Calculated properties

Sc$_2$Ni$_2$In in P4/mbm, compare: mixture; DFT (LDA); DFT-LDA bandgap E$_g$: 0.00 eV